Crystal; Space group; Theory; Occupation n_5p per Ba atom; Centroid of the occupied Ba 5p PDOS (E_VBM = 0) [eV]; Occupation n_4d per Y atom; Centroid of the occupied Y 4d PDOS (E_VBM = 0) [eV]; Occupation n_3d per Cr atom; Centroid of the occupied Cr 3d PDOS (E_VBM = 0) [eV]
Ba2YCr3O7; Pmmm; r²SCAN+U; 5.9; -12.24; 1.2; -4.45; 4.3; -2.55